| Crystal | Space group | Case | Method | Remark | Result |
|---|---|---|---|---|---|
| TaW2B4 | Immm | - | r²SCAN | - | single-crystal elastic constant C11 623 GPa; single-crystal elastic constant C12 209 GPa; single-crystal elastic constant C13 213 GPa; single-crystal elastic constant C22 550 GPa; single-crystal elastic constant C23 254 GPa; single-crystal elastic constant C33 581 GPa |
| Ba2Ir3O9 | I23 | Sb substituting for Ir, 1 in 6 | HSE06 | - | substitution energy E_sub -3.09 eV |
| HgTcO4F | C2/m | - | r²SCAN+rVV10 | - | mean atoms-in-molecules (AIM) basin volume for Hg 18.8 Å^3; mean atoms-in-molecules (AIM) basin volume for Tc 11.1 Å^3; mean atoms-in-molecules (AIM) basin volume for O 16.8 Å^3; mean atoms-in-molecules (AIM) basin volume for F 16.7 Å^3 |
| InGaAs (In content 50%)/Zn₀.₁₂₅Mg₀.₈₇₅S₀.₀₆₂₅Se₀.₉₃₇₅ heterostructure on In₀.₅Ga₀.₅As(110) | - | - | HSE06+SOC | - | hole barrier from the first layer into the second layer 1.77 eV; calculated band gap of the first layer 0.680 eV; calculated band gap of the second layer 3.32 eV |
| film of monoclinic molybdenum ditelluride (001) on MgCu2-type YPt₂ (111) | - | - | r²SCAN+rVV10 | - | separation work 1.43 J/m²; shortest interfacial contact distance 2.56 Å; work function difference (film minus the substrate) 1.02 eV |
| α-PbO2-type SnO2 | Pbcn | - | r²SCAN | - | longest Sn–neighbour distance in the first coordination sphere 2.107 Å |
| Sn(AsO₄)(OH) | P1̄ | - | r²SCAN+SOC | - | spin splitting ΔE_VB 0.00 meV; k-linear spin-splitting coefficient of the valence band 0.00 eV Å; conduction-band spin splitting 0.00 meV; conduction-band spin-splitting constant α 0.00 eV Å |
| Mg₂CdZnTe₄ (magnesium cadmium zinc telluride) | P4̄m2 | - | DD-RSH-CAM+SOC | - | calculated direct band gap 2.545 eV |
| Rb2MgGeBr6 | Fm-3m | - | r²SCAN+rVV10 | - | nearest-neighbour Mg–Br distance 2.65 Å; nearest-neighbour Ge–Br distance 2.75 Å; nearest-neighbour Rb–Br distance 3.81 Å |
| BaMnP₂O₇ | P1̄ | - | r²SCAN+U | - | electron DOS mass m_de 0.56 m₀; conduction-band effective DOS at 300 K 1e+19 cm⁻³; energy of the next same-spin conduction band above the lowest conduction band 0.51 eV; hole density-of-states effective mass 19 m₀; effective density of states for holes at T = 300 K 2.1e+21 cm⁻³; E(VB) − E(VB−1) in the spin channel of the valence-band maximum 0.00 eV |
| orthorhombic LaGaO₃ | - | silicon substituting for gallium (Si_Ga), at the chemical potential limit most favorable to the defect | r²SCAN with HSE06 band edges | further charges may be stable | formation energy (charge +1, Fermi level at VBM) -2.25 eV; formation energy (charge 0, Fermi level at VBM) 3.15 eV |
| Pr-Ag-Pb compound PrAgPb | P6₃mc | - | r²SCAN | - | ρλ product along the least favorable axis 158 ×10⁻¹⁶ Ω m² |
| La₅AlSi₂ (lanthanum aluminum silicide) | I4/mcm | - | r²SCAN | - | net magnetic moment μ 0.01 μB per atom |
| SiGe (110) covered by lanthanum monotelluride | - | - | r²SCAN | - | specific interface energy γ_i 0.64 J/m² |
| Zr4C2SbTe | P-6m2 | - | r²SCAN | - | width of the energy range where the principal components of Re ε differ in sign 0.00 eV; average interband contribution to Im(ε) in the 800–2500 nm range 34 |
| DyCuGe (dysprosium copper germanide) | P6₃mc | electron transport | r²SCAN+SOC | The undoped crystal's own electrons and holes change the coefficient by 10 μV/K or more up to 10²¹ per cm³ at 300 K, up to 10²¹ at 600 K and up to 10²¹ at 900 K, and the second set's often at heavier doping and lower temperature too. Those values hang on the overlap, and on giving electrons and holes the same relaxation time. r2SCAN can close a real gap. In the DFT code and without spin-orbit coupling, HSE06 gives these bands no gap | absolute Seebeck coefficient S(T = 300 K) at doping level N = 1e+18 cm⁻³ -17 μV K⁻¹; absolute Seebeck coefficient S(T = 300 K) at doping level N = 1e+19 cm⁻³ -17 μV K⁻¹; absolute Seebeck coefficient S(T = 300 K) at doping level N = 1e+20 cm⁻³ -18 μV K⁻¹; absolute Seebeck coefficient S(T = 300 K) at doping level N = 1e+21 cm⁻³ -17 μV K⁻¹ |